DFT results

Formula  Symmetry  System  lab value  Theory  Remark  Result
LiIn$_{2}$PS$_{2}$  P-4m2, #115  -  -  r2SCAN+rVV10  -  density 3.92 g/cm³; energy relative to competing phases 11 meV atom⁻¹; E$_{coh}$ 3.62 eV per atom
RbLiO  P6$_{3}$/mmc, #194  -  -  r²SCAN  -  hole effective mass in the heaviest direction 7.69 m_e; energy separation to the next band at the valence band maximum 0.00 eV; minimum energy separation to the next conduction band for states near the CBM 1.39 eV; minimum splitting between the top two valence bands near the VBM 0.00 eV
γ-GaSe  R3m, #160  2D sheet, 1L  GaSe (phase not stated): surface electron affinity 3.35 eV  rSCAN  -  conduction band minimum below the vacuum level 3.56 eV
φ-AgIn2  I4/mcm  at 4 GPa  -  PBEsol  -  DOS near E$_{F}$ (about ±0.2 eV) 0.374 states/eV per atom; ħω_p (directional average) 8.406 eV; ab-plane unscreened plasma frequency 8.488 eV; Drude plasma energy ħω_p along the c axis 8.241 eV; product of resistivity and electron mean free path, averaged over directions 9.107 10⁻¹⁶ Ω m²; ab-plane ρ × λ 9.033 10⁻¹⁶ Ω m²
rutile GeO$_{2}$  -  ε$_{biax}$ = +0.5% in the (001) plane  -  PBEsol on HSE06 bands + spin-orbit coupling  -  direction-averaged μ$_{e}$ at 300 K 385.9 cm² V⁻¹ s⁻¹; mean μ$_{e}$ in the strained plane at 300 K 340.1 cm² V⁻¹ s⁻¹; out-of-plane component of the electron mobility μ$_{n}$ under in-plane strain (300 K) 477.6 cm² V⁻¹ s⁻¹
NbWMoNi  F-43m  -  -  MACE-MPA-0 (machine-learned potential)  without LO-TO splitting  top zone-centre optical mode 185 cm-1
CaMg$_{2}$Bi$_{2}$  P-3m1, #164  at 2 gigapascals  -  GW (G₀W₀@PBEsol)  -  theoretical direct band gap 1.243 eV
B20 PtAl  P2$_{1}$3, #198  at 7.5 gigapascals  -  LAK  -  mean atomic volume 14.2 A^3/atom
ReMnSi  Pnma  -  -  r²SCAN  -  maximum local magnetic moment 2.59 Bohr magnetons; magnetisation μ$_{0M}$ 0.00 T; magnitude of the spin polarization at the Fermi level 0.0 %; energy gain of the FM state over the most stable alternative spin configuration -37.9 meV per magnetic atom
CsCl-type LiAg  -  -  -  PBEsol  without LO-TO splitting  top zone-centre optical mode 338 cm-1
SiO$_{2}$  P2$_{1}$, #4  -  -  r2SCAN+rVV10  -  total magnetic moment per atom 0.00 μ_B/atom
rock-salt CaSe  Fm-3m  +0.75% uniaxial strain along [001]  -  optB88-vdW  -  directionally averaged hole effective mass (harmonic mean) 0.397 m_e; E$_{strain}$ 0.492 meV atom⁻¹; uniaxial tensile stress (negative in compression) 0.794 GPa
Y4Se5S  Pmc21  -  -  r²SCAN  -  total magnetic moment per atom 0.00 μ_B/atom
Nb5Pt3  Fmmm  -  -  r²SCAN  -  N(E$_{F}$) 0.916 per eV per atom
arsenopyrite-type CoSb$_{2}$  -  -  density 8.34 g/cm³ (300 K)  r²SCAN  -  density 8.34 g/cm³; energy relative to competing phases 36 meV atom⁻¹; E$_{coh}$ 3.36 eV per atom; N(E$_{F}$) 0.11 per eV per atom
Li$_{2}$ZrN$_{2}$  P-3m1, #164  ε$_{biax}$ = +0.8% in the (0001) plane  -  PBEsol  -  K$_{0}$ 135 GPa